Computed values

1. orthorhombic Th2Ta2O9 (thorium tantalum oxide) [C2221, orthorhombic]: r²SCAN unit cell volume (104 atoms) 1342 Å³, volume per atom 12.90 Å³
2. orthorhombic ScSi2 (scandium silicide) [Cmcm, orthorhombic]: r²SCAN unit cell volume 202.1 Å³, number of formula units Z 4
3. tetragonal Ba3MgP2O [P4/mmm, tetragonal]: SevenNet-l3i5 (machine-learned potential) unit cell volume (Z = 1) 228.7 Å³, volume per atom 32.67 Å³
4. GaAlP2 [Pmc21]: GGA-PBEsol unit cell volume 162.3 Å³, number of formula units Z 2
5. PbClI [P4/nmm]: r²SCAN unit cell volume (Z = 2) 186.9 Å³, volume per atom 31.16 Å³
6. tetragonal NaAcS2 (sodium actinium sulfide) [I41/amd, tetragonal]: r2SCAN+rVV10 unit cell volume (Z = 4) 435.8 Å³
7. orthorhombic ScV2N2 (scandium vanadium nitride) [Immm, orthorhombic]: r²SCAN unit cell volume (10 atoms) 113.8 Å³
8. hexagonal Ge2SiC [P-6m2, hexagonal]: rev-vdW-DF2 unit cell volume (Z = 1) 80.46 Å³